Calculated properties

When amorphous TiO₂-GeO₂-HfO₂-La₂O₃ (32.1 mol% GeO₂, 26.9 mol% HfO₂ and 3.6 mol% La₂O₃, balance TiO₂) is calculated with r²SCAN+rVV10 (remark: a learned potential made the glass), the ρ is 5.608 g/cc, the elastic modulus (E) is 101.268 GPa, the average cation coordination number is 5.473, the average distance between bonded atoms is 2.001 angstrom and the formation energy per atom is -2.960 eV atom⁻¹.

We ran r²SCAN+U on triclinic NbNi₂O₅ (space group P1̄) and found that its mass density is 5.34 g/cc and its energy relative to the most stable decomposition products is 150 meV/atom.

When monoclinic PbS₂Sn₄Te₄Zn (space group Cm) is calculated with DFT-PBEsol, the mass density is 6.278 g/cc, the average nearest-neighbor distance is 2.725 angstrom, the unit-cell edge length b is 4.316 angstrom, the c-axis lattice parameter is 7.430 angstrom, the lattice parameter β (conventional cell) is 106.7 deg and the average distance from the Zn site to its first coordination shell is 2.313 angstrom.

When amorphous Mo51Y20Zr17Al12 is calculated with DFT-r2SCAN (remark: a learned potential made the glass), the ρ is 7.04 g/cc.

When tetragonal CoFeGeMn (space group P4₂/mmc) is calculated with revTPSS, the mass density is 9.01 g/cc and the N(E_F) is 0.45 per eV per atom.

We ran a learned potential on amorphous Si92Sc8 oxide and found that its ρ is 2.262 g/cc, its atomic number density is 66.313 atoms/nm³ and its average cation coordination number is 4.067.

We ran r²SCAN+rVV10 on trigonal ordered NbSe₀.₂₅S₁.₇₅ (space group P3̄m1) and found that its mass density is 4.69 g/cc, its energy relative to the most stable decomposition products is 6 meV/atom, its E_coh is 5.48 eV atom⁻¹ and its N(E_F) is 0.13 per eV per atom.

We ran DFT-r2SCAN on monoclinic Co₃Ge₃Zr (space group P2₁/m) and found that its mass density is 7.76 g/cc, its energy relative to the most stable decomposition products is 209 meV/atom, its E_coh is 4.65 eV atom⁻¹ and its N(E_F) is 0.51 per eV per atom.

We ran r²SCAN+rVV10 on amorphous Se₃₉S₃₁Ge₂₃P₇ (remark: a learned potential made the glass) and found that its ρ is 3.41 g/cc.

We ran DFT-r2SCAN on Fe₆₄Co₁₅B₁₄Ge₇ glass (remark: a learned potential made the glass) and found that its ρ is 7.659 g/cc, its average number of nearest neighbors per atom is 12.2, its average distance between bonded atoms is 2.510 angstrom and its formation energy per atom is 0.0376 eV atom⁻¹.

We ran DFT-r2SCAN on SrCaCd2O4 (space group R-3m) and found that its mass density is 6.15 g/cc, its energy relative to the most stable decomposition products is 20 meV/atom and its E_coh is 4.33 eV atom⁻¹.

When orthorhombic CsO₃P (space group Pnma) is calculated with DFT-r2SCAN, the mass density is 3.55 g/cc.

When Co₆₃B₃₂Ni₅ glass is calculated with DFT-r2SCAN (remark: a learned potential made the glass), the ρ is 8.014 g/cc, the average number of nearest neighbors per atom is 11.9, the average distance between bonded atoms is 2.333 angstrom and the formation energy per atom is -0.0213 eV atom⁻¹.

When hexagonal La₃NaTe₄ (space group P6₃/mmc) is calculated with r²SCAN+rVV10, the mass density is 5.74 g/cc, the energy relative to the most stable decomposition products is 26 meV/atom, the E_coh is 4.70 eV atom⁻¹ and the N(E_F) is 0.45 per eV per atom.

We ran DFT-r2SCAN on tetragonal C₃Sc₂ (space group I4/mmm) and found that its mass density is 3.63 g/cc, its energy relative to the most stable decomposition products is 40 meV/atom, its E_coh is 6.66 eV atom⁻¹ and its N(E_F) is 0.21 per eV per atom.

We ran DFT-r2SCAN on Sc2NiAl8 (space group P4/mmm) and found that its mass density is 3.35 g/cc, its energy relative to the most stable decomposition products is 4 meV/atom, its E_coh is 4.27 eV atom⁻¹ and its N(E_F) is 0.28 per eV per atom.

When monoclinic AsS₅Sc₆ (space group C2/m) is calculated with DFT-r2SCAN, the mass density is 3.85 g/cc, the energy relative to the most stable decomposition products is 12 meV/atom, the E_coh is 5.51 eV atom⁻¹ and the N(E_F) is 0.50 per eV per atom.

When inverse perovskite InNSc₃ is calculated with DFT-r2SCAN, the mass density is 4.95 g/cc, the energy relative to the most stable decomposition products is -113 meV/atom, the E_coh is 5.13 eV atom⁻¹ and the N(E_F) is 0.47 per eV per atom.

When cubic LiRh₂Sb (space group Fm3̄m) is calculated with DFT-r2SCAN, the mass density is 9.62 g/cc, the energy relative to the most stable decomposition products is -94 meV/atom, the E_coh is 4.37 eV atom⁻¹ and the N(E_F) is 0.43 per eV per atom.

When rhombohedral Al₇P₆Sb (space group R3m) is calculated with DFT-r2SCAN, the mass density is 2.717 g/cc, the average nearest-neighbor distance is 2.387 angstrom, the length of lattice vector a is 3.939 angstrom, the c-axis lattice parameter is 67.77 angstrom and the average distance from the Al site to its 4 nearest neighbors is 2.417 angstrom.

When tetragonal ordered Ba₀.₇₅Ca₀.₂₅Te (space group P4/mmm) is calculated with DFT-HSE06, the mass density is 4.856 g/cc, the average nearest-neighbor distance is 3.354 angstrom, the length of lattice vector a is 4.893 angstrom, the c-axis lattice parameter is 13.75 angstrom and the average distance from the Te site to its 6 nearest neighbors is 3.452 angstrom.

When Bi2In2Te5 (space group P-3m1) is calculated with r²SCAN+rVV10, the mass density is 7.30 g/cc.

When amorphous Si₀.₇₇Ti₀.₂₃O₂ is calculated with r²SCAN+rVV10 (remark: a learned potential made the glass), the ρ is 2.448 g/cc, the elastic modulus (E) is 62.011 GPa, the average cation coordination number is 4.153, the average distance between bonded atoms is 1.674 angstrom and the formation energy per atom is -3.026 eV atom⁻¹.

When tetragonal Ag₄Ca₂Ga₃Zn (space group P4̄m2) is calculated with DFT-r2SCAN (remark: elastically unstable), the mass density is 6.39 g/cc.

When orthorhombic O₄Rb₂SnZn (space group Pca2₁) is calculated with DFT-r2SCAN, the mass density is 4.85 g/cc, the energy relative to the most stable decomposition products is 36 meV/atom and the E_coh is 3.87 eV atom⁻¹.

We ran DFT-r2SCAN on cubic AgMg₂Sc (space group F4̄3m) and found that its mass density is 4.168 g/cc, its average nearest-neighbor distance is 2.965 angstrom, its length of lattice vector a is 6.847 angstrom and its average distance from the Ag site to its 8 nearest neighbors is 2.965 angstrom.

When tetragonal Mo₂O (space group I4₁/amd) is calculated with DFT-r2SCAN, the mass density is 9.44 g/cc, the energy relative to the most stable decomposition products is 522 meV/atom, the E_coh is 5.23 eV atom⁻¹ and the N(E_F) is 0.62 per eV per atom.

We ran DFT-r2SCAN on cubic Er₂IrRu (space group Fm3̄m) and found that its mass density is 13.82 g/cc, its energy relative to the most stable decomposition products is -17 meV/atom and its N(E_F) is 0.43 per eV per atom.

When tetragonal Fe₇Ge (space group I4/mmm) is calculated with DFT-r2SCAN, the mass density is 7.94 g/cc, the energy relative to the most stable decomposition products is 67 meV/atom, the E_coh is 4.55 eV atom⁻¹ and the N(E_F) is 0.50 per eV per atom.

When trigonal Cd₂I₂Se (space group P3̄m1) is calculated with r²SCAN+D4, the mass density is 6.05 g/cc.

We ran DFT-r2SCAN on cubic RhRuTa₂ (space group Fm3̄m) and found that its mass density is 14.82 g/cc, its average nearest-neighbor distance is 2.741 angstrom, its length of lattice vector a is 6.330 angstrom and its average distance from the Ta site to its 8 nearest neighbors is 2.741 angstrom.

When Te2SeO7 (space group Pmn21) is calculated with r²SCAN+rVV10, the mass density is 4.92 g/cc, the energy relative to the most stable decomposition products is 37 meV/atom and the E_coh is 3.70 eV atom⁻¹. As measured, it has a density of 4.85 g/cm³ (X-ray diffraction).